HSE06 gives K2IF7 (#15) a theoretical energy gap of 5.0 eV.
HSE06 predicts that Tc2O7 (ditechnetium heptoxide) (#61) has a theoretical energy gap of 4.0 eV.